* L10 PtCd: r2SCAN unit-cell volume (Z = 1) 34.02 Å³
* AlRuGa (Pmmm): HSE06 unit-cell volume 49.64 Å³, number of formula units Z 1
* Cs3SbBr6 (Fm-3m, No. 225): r2SCAN+rVV10 unit-cell volume 1806 Å³, number of formula units Z 4
* beta-Zn2P2O7 (C2/m): PBE unit-cell volume 246.8 Å³, number of atoms in the cell 22, volume per atom 11.22 Å³
* Ac3ONSe2 (C2/m, No. 12): r2SCAN+rVV10 unit-cell volume (Z = 4) 733.0 Å³
* RbNaBeCl4 (P21/m): r2SCAN+rVV10 unit-cell volume 340.8 Å³, number of formula units Z 2
* SrCaSi4 (P2/c, No. 13): r2SCAN unit-cell volume 260.6 Å³, number of formula units Z 2
* AgZn2InS4 (P-3m1, No. 164): r2SCANh unit-cell volume (Z = 2) 330.6 Å³